Simulation summary

| formula | symmetry | functional | result |
|---|---|---|---|
| PuRuGaH₂ (plutonium ruthenium gallium hydride) | Cmcm, #63 | r2SCAN | electrons per atom (filled shells, Ga 4s) 1.0; band centre from the Fermi level (filled shells, Ga 4s) -6.68 eV; electrons per atom (filled shells, Ga 4p) 1.8; band centre from the Fermi level (filled shells, Ga 4p) -2.70 eV; electrons per atom (filled shells, H 1s) 1.0; band centre from the Fermi level (filled shells, H 1s) -5.70 eV |
| AlGa₂P₂Sb | Cm, #8 | r2SCAN | shear modulus (Hill average) 46.61 GPa; Young's modulus (Hill average) 115.8 GPa; Poisson's ratio (Hill average) 0.242; Vickers hardness (empirical estimate) 7.038 GPa; longitudinal speed of sound in a polycrystal 5.691 km/s |
| intermetallic Zr₃IrGa₅ | P-62m, #189 | r2SCAN | states at Fermi level with spin-orbit coupling 0.33 per eV per atom |
| K₃NaTh₂O₆ (potassium sodium thorium oxide) | C2/c, #15 | r2SCAN | rms displacement along one axis at 0 K (K) 0.061 Å; rms displacement along one axis at 0 K (Na) 0.072 Å; rms displacement along one axis at 0 K (Th) 0.029 Å; rms displacement along one axis at 0 K (O) 0.062 Å |